- TaNbC [P3m1]: r²SCAN mean density of states in a window of roughly ±0.2 eV centred on E_F 0.246 states/eV per atom, modulus of rigidity (Hill average) 134.0 GPa, Young's modulus (Voigt–Reuss–Hill average) 341.5 GPa, elastic modulus C11 460.9 GPa, elastic modulus C12 161.2 GPa, elastic modulus C13 133.8 GPa